DFT results

- Ir-Pt compound IrPt2 in No. 164: DFT-r2SCAN R at λ = 450 nm 74 %, R at λ = 550 nm 76 %, R at λ = 633 nm 79 %, R at λ = 650 nm 80 %
- Ru2GaGe (ruthenium gallium germanide) in No. 225: DFT-r2SCAN R at λ = 450 nm 51 %, R at λ = 550 nm 41 %, R at λ = 633 nm 32 %, R at λ = 650 nm 30 %